D022-MgAl3; PBEsol; second-order elastic constant C13 49.11 GPa; second-order elastic constant C33 107.5 GPa; second-order elastic constant C44 37.97 GPa; Poisson's ratio (Voigt–Reuss–Hill average) 0.286; v_L (polycrystal) 6.799 km s⁻¹; aggregate shear-wave velocity V_S 3.719 km s⁻¹
hexagonal ZrAgAl [P-6m2]; PBEsol; second-order elastic constant C13 85.24 GPa; second-order elastic constant C33 145.5 GPa; second-order elastic constant C44 65.91 GPa; free-carrier plasma energy averaged over all directions 3.764 eV; bare in-plane plasma frequency ω_p,ab 2.981 eV; ω_p ∥ c 4.973 eV
tetragonal Au2AgZn [P4/mmm]; PBEsol; second-order elastic constant C13 140.0 GPa; second-order elastic constant C33 153.3 GPa; second-order elastic constant C44 55.32 GPa; Poisson's ratio (Voigt–Reuss–Hill average) 0.413; v_L (polycrystal) 3.499 km s⁻¹; aggregate shear-wave velocity V_S 1.348 km s⁻¹
tetragonal SrIn2Se4 [I422]; BEEF-vdW; second-order elastic constant C13 12.32 GPa; second-order elastic constant C33 75.40 GPa; second-order elastic constant C44 13.28 GPa; Poisson's ratio (Voigt–Reuss–Hill average) 0.268; v_L (polycrystal) 3.009 km s⁻¹; aggregate shear-wave velocity V_S 1.693 km s⁻¹
rhombohedral MgZrP2 [R-3m]; PBEsol; second-order elastic constant C13 67.58 GPa; second-order elastic constant C33 140.9 GPa; second-order elastic constant C44 50.96 GPa; Poisson's ratio (Voigt–Reuss–Hill average) 0.277; v_L (polycrystal) 6.391 km s⁻¹; aggregate shear-wave velocity V_S 3.551 km s⁻¹
tetragonal CdSc2S4 [P-42m]; N12; second-order elastic constant C13 23.02 GPa; second-order elastic constant C33 35.14 GPa; second-order elastic constant C44 15.43 GPa; Poisson's ratio (Voigt–Reuss–Hill average) 0.322; v_L (polycrystal) 3.833 km s⁻¹; aggregate shear-wave velocity V_S 1.964 km s⁻¹